First-principles data

## tetragonal ZnSm₂Si (space group P4/mmm)
DFT (r2SCAN) results
volume of the unit cell (Z = 1): 97.92 Å³
volume per atom: 24.48 Å³

## monoclinic Al₃In₃SeSTe₄ (space group Cm)
rev-vdW-DF2 results
cell volume V: 759.5 Å³
number of formula units Z: 2

## orthorhombic OsTaB (space group Pnma)
DFT (r2SCAN) results
volume of the unit cell (12 atoms): 150.7 Å³
volume per atom: 12.56 Å³

## rhombohedral CuScS₂ (space group R-3m)
hybrid DFT (HSE06) results
unit cell volume (hexagonal axes): 263.8 Å³
number of atoms in the cell: 12
volume per atom: 21.99 Å³